formula, space group, case, functional, remark, result
CoIrMo4Si2, P-4m2, -, DFT-PBEsol, -, "average DOS within approximately ±0.2 eV of the Fermi level 0.704 states/eV per atom; spin polarization P close to the Fermi level 40.25 %; highest spin moment of any atom 0.875 μ_B; E_MCA (positive: easy axis, negative: easy plane) 0.128 meV per atom; magnetocrystalline anisotropy constant K (K > 0 for an easy axis) 1.497 MJ/m³; mL (most magnetic element) 0.022 μ_B"
Pt2HfSe3Te3, Cm, -, rev-vdW-DF2, -, "mass per unit volume 8.577 g/cc; average distance from each atom to its closest neighbor 2.615 Å; cell length a 19.28 Å; b 3.860 Å; length of lattice vector c 6.183 Å; ∠(a, c) of the conventional cell 90.03 deg"
Hg2Pb3SeTe4, R-3m, -, DFT-PBEsol, -, softest optical mode frequency at q = 0 (negative if unstable) -26.10 cm-1
BiGaSO6, P312, -, DFT-PBEsol, -, softest optical mode frequency at q = 0 (negative if unstable) 85.57 cm-1; average ε∞ 5.224; static refractive index n(0) averaged over directions 2.286; Δn (ne − no) 0.060
diniobium carbide, P-3m1, -, DFT-r2SCAN, without LO-TO splitting, highest Γ-point phonon frequency 614 cm-1
Sn3GeSe4, Pm, "-2.25% uniaxial strain along [010], other dimensions held", r2SCAN+rVV10, -, softest optical mode frequency at q = 0 (negative if unstable) 34.21 cm-1
AuK5O2I2, Pbam, -, r2SCAN+rVV10, -, elastic constant C44 16.1 GPa; elastic constant C55 15.9 GPa; elastic constant C66 20.9 GPa
ZnRh2Ba, Pmmn, -, DFT-r2SCAN, -, "plasma frequency ωp 2.28 eV; rms band velocity at the Fermi level 2.33 ×10⁵ m/s; resistivity–mean free path product (ρλ) 29.2 ×10⁻¹⁶ Ω m²; ħω_p,min 1.34 eV; maximum plasma frequency 2.75 eV; ρλ product along the best axis 19.9 ×10⁻¹⁶ Ω m²"
Sn4Au3AgCa2, P-4m2, -, DFT-r2SCAN, "metallic, and in good metals electrons carry most of the heat", bulk/shear modulus ratio 5.99; longitudinal sound velocity 3.15 km/s; shear wave velocity 1.16 km/s; Debye velocity 1.32 km/s; θD 136 K; theoretical minimum κL 0.36 W/(m·K)
MgCd3SSe3, R3m, -, DFT-HSE06, -, volume per atom 27 Å³/atom
Zr2Ni6Al, P-3m1, -, DFT-r2SCAN, -, DOS at the Fermi level 0.50 per eV per atom
AuSr2Si, P21/m, -, DFT-r2SCAN, -, N(EF) with SOC 0.53 per eV per atom
cubic Ca(110) on a rhombohedral Zn2SiO4(11-20) substrate, -, -, r2SCAN+rVV10, -, shortest interfacial contact distance 2.13 Å; interface dipole barrier -2.07 eV
Sr4CuGa3, Pmm2, -, DFT-r2SCAN, -, shear modulus 14.5 GPa; Young's modulus E 37.5 GPa; Poisson ratio (ν) 0.30; mass per unit volume 4.24 g/cc; B 29.9 GPa; universal anisotropy index (5G_V/GR + KV/KR − 6) 0.93
WSTe, Aem2, using the HfSTe cell parameters, r2SCAN+rVV10, -, average DOS within approximately ±0.2 eV of the Fermi level 0.424 states/eV per atom
IrLaSr, P3m1, -, r2SCAN+rVV10, -, computed bandgap in the monolayer limit 0.00 eV